DFT results

AlTaO4 (P2/c) was studied in DFT-r2SCAN, where its density equals 7.50 g/cm³, its energy above competing phases equals 8 meV/atom and its cohesive energy equals 7.02 eV/atom. As measured, AlTaO4 (alumotantite, Pbcn) has a density of 7.47 g/cm³.
Within DFT-r2SCAN, LaAu2Si2 (I4/mmm) is found to have a formation energy of -0.6 eV per atom.
CsMgH3 (R-3m) was studied in the Bethe-Salpeter equation (on r2SCAN's bands), where its binding energy of the lowest singlet exciton by the Bethe-Salpeter equation equals 0.554 eV, its height of the first bright exciton above the lowest singlet equals 67 meV, its total oscillator strength of the first bright exciton equals 1.45 per nm³, its best-polarised oscillator strength of the first bright exciton equals 2.2 per nm³ and its height of the lowest singlet exciton above the lowest triplet equals 241.2 meV.
Within r2SCAN+rVV10, NaReP2 (P6_3/mmc) is found to have a calculated Kane energy of the transition across the least direct gap of 2.28 eV.